| compound | theory | work of interfacial separation [J/m²] | shortest interfacial contact distance [Å] | work function of Pt minus that of NiSi [eV] |
|---|---|---|---|---|
| Pt(111) on a NiSi(111) substrate | r2SCAN+rVV10 | 4.50 | 2.25 | 0.985 |